V$_{3}$In$_{3}$N$_{8}$ (No. 174), -0.8% equibiaxial strain in (0001); PET-OMat-S+D3(BJ) (machine-learned potential); E$_{strained}$ − E$_{unstrained}$ 1.041 meV/atom; mean in-plane stress (negative in compression) -1.416 GPa
B1 lead selenide, uniaxially strained by -1% along [001]; GGA-PBEsol; E$_{strained}$ − E$_{unstrained}$ 1.298 meV/atom; σ (uniaxial, tension positive) -1.454 GPa
alpha-LiAlO2 (R-3m), -0.75% biaxial strain in the (0001) plane; MACE-MPA-0 (machine-learned potential); E$_{strained}$ − E$_{unstrained}$ 1.540 meV/atom; mean in-plane stress (negative in compression) -4.013 GPa
AuCu3-type YIn3 (Pm-3m), +1.5% biaxial strain in the (001) plane, other dimensions held; PET-MAD-S 1.6 (machine-learned potential); E$_{strained}$ − E$_{unstrained}$ 4.004 meV/atom; mean in-plane stress (negative in compression) 1.692 GPa
fluorite-type SrCl2 (Fm-3m), -0.5% biaxial strain in the (110) plane; PET-MAD-S 1.6 (machine-learned potential); E$_{strained}$ − E$_{unstrained}$ 0.254 meV/atom; mean in-plane stress (negative in compression) -0.291 GPa
O3-ScNaO$_{2}$, (0001) plane strained biaxially by +2%, remaining dimensions unchanged; r²SCAN; E$_{strained}$ − E$_{unstrained}$ 9.683 meV/atom; mean in-plane stress (negative in compression) 6.616 GPa
GaBAs$_{2}$ (No. 115), -2% equibiaxial strain in (001); GGA-PBEsol; E$_{strained}$ − E$_{unstrained}$ 8.619 meV/atom; mean in-plane stress (negative in compression) -3.773 GPa
alpha-calcium, +2% equibiaxial strain in (111); r²SCAN; E$_{strained}$ − E$_{unstrained}$ 4.301 meV/atom; mean in-plane stress (negative in compression) 0.789 GPa
hexagonal Na3Sb (P63/mmc), +2% biaxial strain in the (0001) plane, other dimensions held; PET-OMat-S (machine-learned potential); E$_{strained}$ − E$_{unstrained}$ 3.680 meV/atom; mean in-plane stress (negative in compression) 0.930 GPa
GaBP$_{2}$ (No. 115), -1.5% equibiaxial strain in (001); optB88-vdW; E$_{strained}$ − E$_{unstrained}$ 4.997 meV/atom; mean in-plane stress (negative in compression) -3.392 GPa
Al$_{2}$AsSb (No. 115), uniaxially strained by -1.2% along [001]; PET-OMat-S (machine-learned potential); E$_{strained}$ − E$_{unstrained}$ 0.774 meV/atom; σ (uniaxial, tension positive) -0.732 GPa
rock-salt calcium sulfide (No. 225), -0.8% equibiaxial strain in (111); PBE+D3; E$_{strained}$ − E$_{unstrained}$ 1.109 meV/atom; mean in-plane stress (negative in compression) -0.926 GPa
In$_{2}$Sc$_{3}$N$_{5}$ (No. 139), (001) plane strained biaxially by -3%, remaining dimensions unchanged; PET-OMat-S (machine-learned potential); E$_{strained}$ − E$_{unstrained}$ 32.44 meV/atom; mean in-plane stress (negative in compression) -15.60 GPa
MgO (Fm-3m), +2% biaxial strain in the (110) plane, other dimensions held; GGA-PBEsol; E$_{strained}$ − E$_{unstrained}$ 8.667 meV/atom; mean in-plane stress (negative in compression) 7.524 GPa
ScInGaN3 (Imm2), +1.2% biaxial strain in the (001) plane; PET-OMat-S (machine-learned potential); E$_{strained}$ − E$_{unstrained}$ 1.959 meV/atom; mean in-plane stress (negative in compression) 1.828 GPa
Mg2SiO4 (P-3m1), +3% biaxial strain in the (10-10) plane; rigid-ion Morse (force field); E$_{strained}$ − E$_{unstrained}$ 13.37 meV/atom; mean in-plane stress (negative in compression) 6.417 GPa
Ge$_{2}$STe (No. 160), +0.75% equibiaxial strain in (0001); rev-vdW-DF2; E$_{strained}$ − E$_{unstrained}$ 0.824 meV/atom; mean in-plane stress (negative in compression) 0.726 GPa
zinc-blende aluminum arsenide, uniaxially strained by +1.5% along [111]; GFN1-xTB (tight binding); E$_{strained}$ − E$_{unstrained}$ 1.434 meV/atom; σ (uniaxial, tension positive) 1.430 GPa
wurtzite gallium nitride, +1.6% equibiaxial strain in (11$\bar{2}$0); PBE+D3; E$_{strained}$ − E$_{unstrained}$ 6.651 meV/atom; mean in-plane stress (negative in compression) 5.808 GPa
Co$_{4}$WTi (No. 216), +2.25% equibiaxial strain in (111); MACE-MPA-0 (machine-learned potential); E$_{strained}$ − E$_{unstrained}$ 12.26 meV/atom; mean in-plane stress (negative in compression) 6.860 GPa
rubidium azide (RbN$_{3}$) (No. 123), +3% equibiaxial strain in (100); GGA-PBEsol; E$_{strained}$ − E$_{unstrained}$ 5.427 meV/atom; mean in-plane stress (negative in compression) 1.574 GPa
α-tungsten carbide, uniaxially strained by -2.4% along [0001]; MACE-MPA-0 (machine-learned potential); E$_{strained}$ − E$_{unstrained}$ 14.12 meV/atom; σ (uniaxial, tension positive) -18.18 GPa
marcasite-type iron diselenide, uniaxially strained by -1% along [001]; PET-OMat-S (machine-learned potential); E$_{strained}$ − E$_{unstrained}$ 1.090 meV/atom; σ (uniaxial, tension positive) -2.121 GPa
ZnBeSeTe (No. 156), +1.5% equibiaxial strain in (0001); PET-MAD-S 1.6 (machine-learned potential); E$_{strained}$ − E$_{unstrained}$ 4.141 meV/atom; mean in-plane stress (negative in compression) 1.885 GPa